formula; symmetry; theory; result
Cs₃CuAu₂Zr₃N₆; C222; GGA-PBEsol; "volume of the unit cell (30 atoms) 617.9 Å³; volume per atom 20.60 Å³"
CdCu₈; I4/mmm; GGA-PBEsol; "volume of the unit cell 219.6 Å³; number of atoms in the cell 18; volume per atom 12.20 Å³"
Cs₃BrCl₂; P-3m1; r2SCAN+rVV10; "volume of the unit cell 259.6 Å³; number of formula units Z 1"
Ru₇Ir; Fmm2; MACE-MPA-0 (machine-learned potential); volume of the unit cell (32 atoms) 445.8 Å³
SiI₃; R-3; rev-vdW-DF2; volume of the unit cell (hexagonal axes, 24 atoms) 976.1 Å³
AgCuSn₈; C222; AM05; volume of the unit cell (Z = 2) 481.9 Å³
beta-MnO₂; -; r²SCAN; "volume of the unit cell 54.96 Å³; number of atoms in the cell 6"
ThCr2Si2-type RbCo₂Se₂; I4/mmm; r2SCAN+rVV10; "volume of the unit cell 213.8 Å³; number of atoms in the cell 10"
scheelite-type RbTcO4; I41/a; HSEsol; "volume of the unit cell 442.3 Å³; number of formula units Z 4"
Fe₃PtSb₁₂; R-3; GGA-PBE; "volume of the unit cell (hexagonal axes) 1182 Å³; number of atoms in the cell 48"
NiO; R-3m; LDA+U; "volume of the unit cell (hexagonal axes) 51.79 Å³; number of formula units Z 3"
2H-CuInO₂; P6₃/mmc; r²SCAN; "volume of the unit cell 109.4 Å³; number of formula units Z 2"